Computed values

Q: What does DFT-r2SCAN give for LaAgGa (P-6m2, #187)?
A: The average Bader volume of La is 23.2 Å³, the average Bader volume of Ag is 25.3 Å³ and the average Bader volume of Ga is 23.5 Å³.

Task: estimate the DFT-r2SCAN result for MnRhTiSe4 (Cm).
Answer: average Bader volume of Mn 12.0 Å³, average Bader volume of Rh 15.7 Å³, average Bader volume of Ti 9.8 Å³ and average Bader volume of Se 25.2 Å³

Q: What does DFT-r2SCAN give for KSnIO6 (P312, #149)?
A: The average Bader volume of K is 20.8 Å³, the average Bader volume of Sn is 10.4 Å³, the average Bader volume of I is 8.6 Å³ and the average Bader volume of O is 16.6 Å³.

Task: estimate the DFT-r2SCAN result for W3Fe (Cmmm).
Answer: average Bader volume of W 15.8 Å³ and average Bader volume of Fe 12.3 Å³

Q: What does DFT-r2SCAN give for PdAg5Zn6 (Immm, #71)?
A: The average Bader volume of Pd is 17.9 Å³, the average Bader volume of Ag is 17.7 Å³ and the average Bader volume of Zn is 12.8 Å³.

Task: estimate the DFT-r2SCAN result for Sr8Rh3Ag2 (Cmmm, #65).
Answer: average Bader volume of Sr 23.8 Å³, average Bader volume of Rh 42.5 Å³ and average Bader volume of Ag 51.9 Å³

Task: estimate the r2SCAN+U result for Y2FeAlO6 (P21/c).
Answer: average Bader volume of Y 11.9 Å³, average Bader volume of Fe 7.3 Å³, average Bader volume of Al 3.2 Å³ and average Bader volume of O 12.3 Å³

Q: What does DFT-r2SCAN give for ordered In0.5GaAl0.5S3 (C2/c, #15)?
A: The average Bader volume of In is 14.9 Å³, the average Bader volume of Ga is 12.5 Å³, the average Bader volume of Al is 5.0 Å³ and the average Bader volume of S is 26.5 Å³.

Task: estimate the r2SCAN+rVV10 result for Na2ThPa2Te6 (C2/m).
Answer: average Bader volume of Na 9.9 Å³, average Bader volume of Th 24.8 Å³, average Bader volume of Pa 24.2 Å³ and average Bader volume of Te 47.2 Å³

Task: estimate the DFT-r2SCAN result for Pd5ZnAl4 (P4/mmm, #123).
Answer: average Bader volume of Pd 20.8 Å³, average Bader volume of Zn 11.6 Å³ and average Bader volume of Al 6.5 Å³

Q: What does r2SCAN+rVV10 give for C10H22Cl6Ga2Se2 (P-1)?
A: The average Bader volume of Ga is 11.5 Å³, the average Bader volume of C is 9.1 Å³, the average Bader volume of H is 6.5 Å³, the average Bader volume of Se is 25.3 Å³ and the average Bader volume of Cl is 33.5 Å³.

Task: estimate the DFT-r2SCAN result for LiPa5Se8 (I-4, #82).
Answer: average Bader volume of Li 4.2 Å³, average Bader volume of Pa 21.7 Å³ and average Bader volume of Se 27.5 Å³